| crystal | space group | theory | volume [Å³ per atom] |
|---|---|---|---|
| orthorhombic PBrF₂ | Pnma | r2SCAN+D4 | 23 |